ZrSnSe₄ [Imm2] | HSE | calculated bandgap: 0.9 eV
Pb₄CdS₅ [R3̄m], in the unit cell of Pb₄CdSe₅ | LDA | calculated bandgap: 0.5 eV
RbAgTiBr₆ [P312] | HSE | calculated bandgap: 2.0 eV
SrAu₂SnSe₄ [I222] | GGA-PBEsol | calculated bandgap: 0.5 eV
SrCaCuSe₃ [Cmcm] | r²SCAN+rVV10 | calculated bandgap: 0.0 eV
InGa₂N₃ [Cc] | HSE | calculated bandgap: 2.0 eV
NbCr₃C₄ [Pm3̄m], -3% (001) biaxial strain, out-of-plane dimension fixed | GGA-PBEsol | calculated bandgap: 0.0 eV
Ca₂LaZn₂Si₂O₈(AsO₄) [I4₁/acd] | HSE | calculated bandgap: 4.7 eV
SnGe₂Te₃ [P3̄m1] | HSE | calculated bandgap: 0.3 eV
K₂Na₂ZrS₃Se [Cm] | HSE (remark: doubtful: the cells may differ in a second way, such as a distortion that only some of them made, so their differences needn't come from the stated change) | calculated bandgap: 3.9 eV
MgRh₃In₂ [P3̄m1] | HSE03 | calculated bandgap: 0.0 eV
infinite-layer LaNiO₂ | HSE | calculated bandgap: 0.0 eV
La₄IrTe₂Se [P2/m] | r²SCAN+rVV10 | calculated bandgap: 0.0 eV
ZrVSb [I4/mmm] | MGGAC | calculated bandgap: 0.0 eV
phi-AgIn₂ [I4/mcm] | r²SCAN | calculated bandgap: 0.0 eV; vs measured: band gap = 0 eV (C16, a metal, no gap)
Pd [Fm-3m], -0.8% biaxial strain in the (110) plane | HSE | calculated bandgap: 0.0 eV; vs measured: unstrained Pd (Fm-3m): band gap = 0 eV (a metal, no gap)
Ca3N4 [C2/m] | HSE | calculated bandgap: 0.4 eV
CuInCl₄ [I4̄] | HSE | calculated bandgap: 2.9 eV
(010) ScPdAg surface [Cmcm], 13.7 Å thick | HSE | calculated bandgap: 0.0 eV
Ni₃As₂ [C2/m] | r²SCAN | calculated bandgap: 0.0 eV
HfNb3Co8Al4 [Pm-3m] | AM05 | calculated bandgap: 0.0 eV
luzonite-type In₀.₂₅Ga₀.₇₅P [P4̄3m] | LDA (VWN) | calculated bandgap: 1.0 eV
Ag₂ScAlS₂Te₂ [C2], in the unit cell of Ag₂AlGaS₂Te₂ | HSE | calculated bandgap: 1.9 eV
PbZnTeO₆ [P321] | HSE | calculated bandgap: 1.5 eV